DFT results

rhombohedral ordered In0.5GaAl0.5O3 (R3), Hg_In, site fraction 1/4 by PBE => net spin moment of the cell 0.999 μB, largest spin moment on one atom 0.133 μB
pyrochlore lanthanum dititanate, Nb_Ti, site fraction 1/8 by PBEsol (remark: doubtful: the moment doesn't fit the electron count, so bands are partly filled on this k-mesh) => net spin moment of the cell 0.778 μB, largest spin moment on one atom 0.143 μB
α-LiSiNO, Cd_Li, site fraction 1/8 by PBE+U (remark: doubtful) => net spin moment of the cell 0.000 μB, largest spin moment on one atom 0.000 μB
alpha-CsHF2 (I4/mcm), neutral Cu interstitial, 32-atom cell by PBEsol => net spin moment of the cell 1 μB, largest spin moment on one atom 0.482 μB
Zr3SiO8 (P-43m), neutral Si vacancy, 48-atom cell by PBEsol => net spin moment of the cell 4.001 μB, largest spin moment on one atom 0.496 μB
Sn3Ge2 (Cm), neutral Sn vacancy (site 2 of 6), 30-atom cell by PBEsol (remark: doubtful) => net spin moment of the cell 0.162 μB, largest spin moment on one atom 0.021 μB
trigonal GeBiSb3Te7 (P3m1), Vac_Sb[0] (site 2 of 3), 36-atom simulation cell by r2SCAN+rVV10 (remark: doubtful: the moment doesn't fit the electron count, so bands are partly filled on this k-mesh) => net spin moment of the cell 0.511 μB, largest spin moment on one atom 0.031 μB
GeSi5N8 (I-4), neutral Si vacancy (site 2 of 2), 28-atom cell by MS2 => net spin moment of the cell 4 μB, largest spin moment on one atom 0.488 μB
tetragonal barium zirconium tin oxide (Ba2ZrSnO6) (P4/mmm), Vac_Ba[0], 30-atom simulation cell by r2SCAN => net spin moment of the cell 2 μB, largest spin moment on one atom 0.144 μB
tetragonal barium aluminum tantalate (P4/mmm), Zn_Al, site fraction 1/4 by r2SCAN+D3(BJ) (remark: doubtful) => net spin moment of the cell 1 μB, largest spin moment on one atom 0.159 μB
monoclinic ordered W0.5Mo0.5S0.25Se1.75 (Cm), vanadium-on-Mo substitution (site 2 of 2), 12.5% V doping by PBE+D3(BJ) (remark: doubtful) => net spin moment of the cell 0.163 μB, largest spin moment on one atom 0.038 μB
rhombohedral cadmium platinum fluoride (CdPtF6) (R-3), In_Cd, site fraction 1/4 by PBE (remark: doubtful) => net spin moment of the cell 0.428 μB, largest spin moment on one atom 0.068 μB
trigonal ordered MoS0.5Te1.5 (P-3m1), In_Mo (next to 6 Te), site fraction 1/12 by rev-vdW-DF2 (remark: doubtful) => net spin moment of the cell 0.358 μB, largest spin moment on one atom 0.076 μB
cotunnite-type calcium hydride (Pnma), H_i[0], 24-atom simulation cell by rSCAN => net spin moment of the cell 1 μB, largest spin moment on one atom 0.088 μB
Al2SeS, As substituting for Se in a sheet, 1 in 9 by PBEsol (remark: doubtful) => net spin moment of the cell 1 μB
monoclinic ordered Ga0.2Al0.8P (Cm), Vac_P[0] (site 3 of 5), 30-atom simulation cell by PBEsol (remark: doubtful: the moment doesn't fit the electron count, so bands are partly filled on this k-mesh) => net spin moment of the cell 0.750 μB, largest spin moment on one atom 0.061 μB